Computed values

Q: What does r²SCAN give for TiNb4Mn5 in P4/mmm?
A: The C_abs/V of a small sphere in water (400–700 nm) is 6.9 μm²/μm³ and the C_abs/V of a small sphere in water (700–1350 nm) is 2.5 μm²/μm³.